First-principles data

| Crystal | Space group | Theory | Result |
|---|---|---|---|
| CHCl3 | Pnma | r2SCAN+rVV10 | me* along c 1.0 m_0; electron mass parallel to the b-axis 1.2 m_0; a-axis electron effective mass 4.6 m_0 |
| Ca2InAlS5 | Cmc21 | DFT (r2SCAN) | me* along c 0.69 m_0; a-axis electron effective mass 0.87 m_0; electron mass parallel to the b-axis 1.1 m_0 |